{"compound": "Rb2NaHoF6", "space_group": "Fm-3m", "method": "r2SCAN meta-GGA", "Pugh's ductility index (B/G)": 1.77, "longitudinal wave speed cL [km/s]": 3.98, "transverse sound velocity [km/s]": 2.26, "average speed of sound [km/s]": 2.51, "Debye temperature TD [K]": 291, "κL,min [W/mK]": 0.71}
{"compound": "Co2Ni5Ir2", "space_group": "P-1", "method": "r2SCAN meta-GGA", "site-projected magnetic moment of Co [μ_B]": 2.00, "site-projected magnetic moment of Ir [μ_B]": 0.54}
{"compound": "Li2BaHfCl8", "space_group": "C2/m", "method": "r²SCAN+rVV10", "atomic volume [Å^3/atom]": 26.3}
{"compound": "BaGaAs", "space_group": "P3m1", "method": "r²SCAN+rVV10", "distance to the convex hull [meV atom⁻¹]": 121, "cohesive energy per atom [eV per atom]": 3.66, "density [g/cm^3]": 5.54}